formula & space group & theory & result \\
\hline
ordered Cd₀.₂₅Zn₀.₇₅Se & P3m1 & WC & volume of the conventional unit cell 189.9 Å³; number of atoms in the cell 8 \\
B₃Al₄As₆Sb & Imm2 & r2SCAN & volume of the conventional unit cell 546.0 Å³; number of atoms in the cell 28 \\
BaGa2Se4 & Cccm & r2SCAN+rVV10 & volume of the conventional unit cell (Z = 4) 801.9 Å³ \\
LiFeO2 & I41/amd & rigid-ion Morse (force field) & volume of the conventional unit cell (16 atoms) 134.2 Å³; volume per atom 8.386 Å³ \\